Compound; Symmetry; Functional; Remark; Result
Ga₃InP₄; P3m1; GGA-PBEsol; -; "unit-cell volume 170.7 Å³; number of formula units Z 1"
GeS; R-3m; rVV10; doubtful: it relaxed to a cell whose proportions differ from the given one's by over 8%; "conventional cell volume (hexagonal axes) 272.3 Å³; number of formula units Z 6; volume per atom 22.69 Å³"
AsCl₄Cs₁₀NbS₈; Imm2; HSEsol; -; unit cell volume (48 atoms) 1877 Å³
Ir₃PtSr₂; R-3m; r²SCAN; -; volume of the conventional unit cell (hexagonal axes, Z = 3) 345.4 Å³
As₄HfSc₂Y; P2/m; r²SCAN; -; "unit-cell volume (Z = 1) 169.5 Å³; volume per atom 21.19 Å³"
Cu₃HgI₃Te; C222₁; r²SCAN+rVV10; -; "cell volume 921.9 Å³; number of atoms in the cell 32; volume per atom 28.81 Å³"
Li₂Na₂O₂S₂Ti; C2/m; r²SCAN; -; "unit cell volume 248.0 Å³; number of atoms in the cell 18; volume per atom 13.78 Å³"
BeCd₂MgSSe₃; Pm; r²SCAN+SOC; -; unit cell volume (8 atoms) 193.3 Å³
NbMoWSe6; Cm; rVV10; -; "unit cell volume (Z = 2) 390.7 Å³; volume per atom 21.70 Å³"
AcVO4; Cmce; r²SCAN; -; "unit cell volume 778.6 Å³; number of atoms in the cell 48; volume per atom 16.22 Å³"
Ag₂BeGeSeTe₃; P1; PET-OMAD-S (machine-learned potential); -; "volume of the conventional unit cell 211.9 Å³; number of formula units Z 1"
CGe₂Si₅; Cmm2; PET-OMat-S (machine-learned potential); -; "unit-cell volume (Z = 2) 293.2 Å³; volume per atom 18.33 Å³"
WCo2; C2/m; r²SCAN+rVV10; -; cell volume V (12 atoms) 141.3 Å³
MoO₈Pa₂Pb; Cmmm; r²SCAN; -; "cell volume V 359.3 Å³; number of formula units Z 2"
BHfIn; P-6m2; r²SCAN; -; "unit cell volume 99.30 Å³; number of formula units Z 2"
FH₄Li₅; R-3m; r²SCAN; -; "cell volume (hexagonal axes) 241.0 Å³; number of atoms in the cell 30"